Calculations on Ag2PdF3Br (Amm2) with OFR2 yield a unit-cell volume of 241.7 Å³, a number of atoms in the cell of 14 and a volume per atom of 17.27 Å³.